Calculated properties

According to r2SCAN, Y2ScP3 (P-3m1) has an unscreened intraband plasma energy of 2.08 eV, a lowest bulk plasmon energy of 16.72 eV, a percentage of solar radiation absorbed by an opaque slab of 62 %, a light transmittance τ$_v$ of a 10 nm layer of 38 %, a width of the energy range where the principal components of Re ε differ in sign of 0.00 eV and an average interband contribution to Im(ε) in the 800–2500 nm range of 6.8.
At the r2SCAN level, L12 ScIr3 (Pm-3m) shows an unscreened intraband plasma energy of 6.47 eV, a lowest bulk plasmon energy of 12.85 eV, a −Re(ε)/Im(ε) at a wavelength of 633 nm of 0.32, a percentage of solar radiation absorbed by an opaque slab of 30 %, a light transmittance τ$_v$ of a 10 nm layer of 16 % and an average interband contribution to Im(ε) in the 800–2500 nm range of 58.
According to r2SCAN, GaMo$_3$Ti$_4$ (Pmmm) has an unscreened intraband plasma energy of 4.69 eV, a minimum unscreened plasma energy over polarizations of 3.04 eV, a lowest bulk plasmon energy of 14.95 eV, a −Re(ε)/Im(ε) at a wavelength of 633 nm of 0.04, a percentage of solar radiation absorbed by an opaque slab of 37 % and a light transmittance τ$_v$ of a 10 nm layer of 17 %.
At the r2SCAN+rVV10 with HSE06 band edges level, 1L-WSeS/1L-ZrS$_2$ shows a band offset CBM(WSeS) − CBM(ZrS$_2$) of 0.989 eV.
At the r2SCAN level, Al$_5$PdIr$_4$ (P4/mmm) shows a partial DOS of Ir 5d states at E$_F$ per eV and Ir atom of 0.14, a partial DOS of Pd 4d states at E$_F$ per eV and Pd atom of 0.15 and a partial DOS of Al 3p states at E$_F$ per eV and Al atom of 0.084.
According to r2SCAN, BiRa$_2$RbO$_5$ (Immm) has a theoretical minimum direct band gap of 1.81 eV and a theoretical band gap with SOC of 1.77 eV.
At the HSE12s level, SnAuCu (I4/mmm) shows a theoretical band gap E$_g$ of 0.00 eV.
At the r2SCAN level, NiCu6Au5 (Cmmm) shows a DOS(E$_F$) (with SOC) of 0.27 per eV per atom.
At the r2SCAN level, Sn$_4$Cu$_3$PdCa$_2$ (P$\bar{4}$m2) shows a R at λ = 450 nm of 44 %, a R at λ = 550 nm of 56 %, a R at λ = 633 nm of 69 % and a R at λ = 650 nm of 70 %.
According to r2SCAN, the (100) surface of In5S8 (F-43m) (ending in 2 S over In2S2) has a surface energy per unit area of 0.14 J/m².
At the r2SCAN level, In$_4$Mg (I4/m) shows an average Bader volume of Mg of 9.0 Å^3 and an average Bader volume of In of 28.8 Å^3.
At the r2SCAN level, In$_3$NiCa$_3$Si$_2$ (P$\bar{6}$2m) shows an average Bader charge of Ca of 1.35 e, an average Bader charge of Ni of -0.83 e, an average Bader charge of In of -0.14 e and an average Bader charge of Si of -1.39 e.